Task: estimate the r2SCAN meta-GGA result for Sc2GaSi (P21/m).
Answer: volume 19.0 Å³ per atom